Simulation summary

(Se2S2)(SO3F)2 [P-1]; HSE06+D3; cell volume V (14 atoms): 228.2 Å³; volume per atom: 16.30 Å³
SrCa2PbTeSe3 [Pm]; optB88-vdW; cell volume V: 241.7 Å³; number of atoms in the cell: 8; volume per atom: 30.21 Å³
In4NP2As [P3m1]; SG4; cell volume V (Z = 2): 372.8 Å³
NbMo [P4/nmm]; r2SCAN; cell volume V (8 atoms): 133.3 Å³